Calculated properties

formula & space group & method & remark & result \\
\hline
YI2 & I4/mmm & r²SCAN & - & cell volume 209.9 Å³; number of formula units Z 2; volume per atom 34.99 Å³ \\
Na$_2$MgZnP$_2$ & Pna2$_1$ & r²SCAN & - & cell volume 453.1 Å³; number of atoms in the cell 24 \\
SrPt(BO3)2 & R-3 & r²SCAN & - & cell volume (hexagonal axes, Z = 3) 345.9 Å³ \\
YCu$_2$GeP & I4mm & AM05 & - & cell volume (10 atoms) 155.6 Å³ \\
TlOF & Cmcm & r2SCAN+rVV10 & - & cell volume (12 atoms) 196.2 Å³; volume per atom 16.35 Å³ \\
Ga$_2$GeS & I$\bar{4}$2d & r²SCAN & - & cell volume 353.0 Å³; number of atoms in the cell 16 \\
LiBa2NS & P4/mmm & LDA & - & cell volume 113.9 Å³; number of formula units Z 1; volume per atom 22.77 Å³ \\
AgCdHgAlS$_4$ & Ama2 & HSE06 & - & cell volume 761.6 Å³; number of formula units Z 4; volume per atom 23.80 Å³ \\
Mn$_2$Ge$_2$Se$_2$TeS & Pm & rVV10 & not the ground state & cell volume 185.0 Å³; number of formula units Z 1 \\
SrCaMgAsP & Cmc2$_1$ & mBEEF & - & cell volume 519.4 Å³; number of atoms in the cell 20 \\
CrNiSi & Cmcm & r²SCAN & - & cell volume (24 atoms) 286.3 Å³ \\
NiZnGaAl & F$\bar{4}$3m & GGA-PBEsol & - & cell volume (16 atoms) 212.3 Å³ \\
Y$_2$ZnTe$_4$ & Pnma & r2SCAN+rVV10 & - & cell volume 934.1 Å³; number of formula units Z 4 \\
ScVO$_4$ & Cmcm & r²SCAN & - & cell volume (24 atoms) 312.2 Å³ \\
AgF$_3$ & R$\bar{3}$c & r²SCAN & - & cell volume (hexagonal axes, 24 atoms) 364.8 Å³ \\
Al2V4O13 & C2 & GGA-PBE & - & cell volume 1111 Å³; number of atoms in the cell 38 \\
Ti$_3$Zn & Pm$\bar{3}$n & PBEsol+SOC & - & cell volume 123.9 Å³; number of atoms in the cell 8 \\
Y2Pd3Ag4 & C2/m & r²SCAN & - & cell volume (18 atoms) 332.3 Å³ \\
tetragonal Mn$_2$B & I4/mcm & HSEsol & - & cell volume 130.7 Å³; number of formula units Z 4; volume per atom 10.89 Å³ \\
Cs7Li2Si2O8 & P-1 & GGA-PBE & - & cell volume (19 atoms) 699.2 Å³ \\
Rh$_2$Pt$_3$ & I4/mmm & r²SCAN & - & cell volume (10 atoms) 147.2 Å³ \\
Ti$_6$SnN$_3$ & Cmcm & r²SCAN & - & cell volume (Z = 4) 522.0 Å³ \\
vacancy-ordered double perovskite Rb2SnBr6 & Fm-3m & GGA-PBEsol & - & cell volume (36 atoms) 1200 Å³; volume per atom 33.33 Å³ \\
In & P-6m2 & r2SCAN+rVV10 & - & cell volume 1482 Å³; number of atoms in the cell 54 \\
C$_{12}$H$_8$Br$_2$N$_4$Ni & Fdd2 & r2SCAN+rVV10 & - & cell volume (216 atoms) 2627 Å³ \\
CdZn & P$\bar{6}$m2 & PET-OMAD-S (machine-learned potential) & doubtful: it relaxed to a cell whose proportions differ from the given one's by over 8% & cell volume 35.43 Å³; number of formula units Z 1 \\
In$_2$Se & P$\bar{3}$m1 & GGA-PBEsol & - & cell volume 78.64 Å³; number of formula units Z 1 \\
ordered GaP$_{0.5}$As$_{0.5}$ & P3m1 & GGA-PBE & - & cell volume (4 atoms) 88.94 Å³; volume per atom 22.24 Å³ \\
AgCu$_3$O$_4$ & P4$_2$/m & r2SCAN+U & - & cell volume (Z = 2) 174.4 Å³ \\
BaAu$_2$Si$_2$ & I4/mmm & HSE06 & - & cell volume 211.4 Å³; number of atoms in the cell 10; volume per atom 21.14 Å³ \\
Zn$_4$Mg$_3$Se$_3$Te$_4$ & R3m & r²SCAN & - & cell volume (hexagonal axes) 1172 Å³; number of formula units Z 3 \\
DyNd$_4$Ni$_6$Pb$_{11}$ & Cmmm & GGA-PBE & - & cell volume 1057 Å³; number of atoms in the cell 44 \\